Tl2PdPt3S6 in P-3m1; r2SCAN; electron effective mass m*: 0.36 m_0
GeI2 in P63mc; MS0; electron effective mass m*: 0.32 m_0
Cs3B6H12S4Br in P63mc; r2SCAN; electron effective mass m*: 1.90 m_0
NH4CaBr3 in P21; r2SCAN+rVV10; electron effective mass m*: 0.40 m_0